[r2SCAN+D3(BJ)-ATM] ZrRhAs [F-43m]: volume of the unit cell = 222.0 Å³, number of atoms in the cell = 12